DFT results

triclinic Au$_5$In$_2$Sb$_2$ (space group #2) | DFT-r2SCAN | width of the energy range where the principal components of Re ε differ in sign 0.00 eV | average interband ε₂ between 800 and 2500 nm 71
tetragonal La$_2$PtGa$_{10}$ (space group #139) | DFT-r2SCAN | width of the energy range where the principal components of Re ε differ in sign 0.00 eV | average interband ε₂ between 800 and 2500 nm 45
tetragonal MgAg$_2$Zn (space group #123) | DFT-r2SCAN | width of the energy range where the principal components of Re ε differ in sign 0.00 eV | average interband ε₂ between 800 and 2500 nm 9.7
V3W4Mo (space group P4/mmm) | DFT-r2SCAN | width of the energy range where the principal components of Re ε differ in sign 0.00 eV | average interband ε₂ between 800 and 2500 nm 32
tetragonal Sr$_2$PdGa$_4$Ge$_3$ (space group #115) | DFT-r2SCAN | width of the energy range where the principal components of Re ε differ in sign 0.00 eV | average interband ε₂ between 800 and 2500 nm 35
tetragonal Sc$_2$PdIn$_8$ (space group #123) | DFT-r2SCAN | width of the energy range where the principal components of Re ε differ in sign 0.00 eV | average interband ε₂ between 800 and 2500 nm 44
Ca4Ni2Ga3 (space group C2/m) | DFT-r2SCAN | width of the energy range where the principal components of Re ε differ in sign 0.00 eV | average interband ε₂ between 800 and 2500 nm 35